BaB2O4 in C2/c by r²SCAN+rVV10 -> cell volume (28 atoms) 386.1 Å³
SnO2 in Fd-3m by WC -> cell volume 697.5 Å³, number of formula units Z 8
BaGa2Se4 in I422 by r²SCAN+rVV10 -> cell volume 399.1 Å³, number of formula units Z 2
As2O3 (arsenic(III) oxide) in P-42_1c, tetragonal by MS2 -> cell volume 334.0 Å³, number of atoms in the cell 20, volume per atom 16.70 Å³
ordered K3AuI1.5Cl0.5 in C2/m, monoclinic by r²SCAN+rVV10 -> cell volume (24 atoms) 917.3 Å³
Cs2NaAcI6 in P2_1/c, monoclinic by r²SCAN+rVV10 -> cell volume (20 atoms) 948.4 Å³
Na2AlBO4 in I-4, tetragonal by DFT (r2SCAN) -> cell volume (Z = 2) 164.2 Å³
TiSeHI in Cm, monoclinic by DFT-LDA -> cell volume (8 atoms) 140.4 Å³
ordered Ag2ZrSe1.5S1.5 in Cm, monoclinic by PBEsol0+SOC -> cell volume (24 atoms) 529.9 Å³, volume per atom 22.08 Å³
Ga2PAs in Pmn21 by PET-OMat-S+D3(BJ) (machine-learned potential) -> cell volume (8 atoms) 172.0 Å³
Y3NiGa3Si2 in P-62m, hexagonal by SevenNet-0 (machine-learned potential) -> cell volume 170.4 Å³, number of atoms in the cell 9
Sc2MnIr2NiAl2 in P-4m2 by PET-OMat-S (machine-learned potential) -> cell volume 120.2 Å³, number of formula units Z 1
Li3NbO4 (lithium orthoniobate) in I-43m, cubic by DFT (r2SCAN) -> cell volume 592.0 Å³, number of formula units Z 8, volume per atom 9.250 Å³
Mn3Ni3Ge2 in R-3m, rhombohedral by DFT (PBE) -> cell volume (hexagonal axes, 24 atoms) 284.3 Å³, volume per atom 11.84 Å³
TiRh4 in I4/mmm, tetragonal by MS-B86bl -> cell volume (Z = 2) 141.0 Å³
Li7NiSn3 in R3m, rhombohedral by DFT (r2SCAN) -> cell volume (hexagonal axes) 543.8 Å³, number of formula units Z 3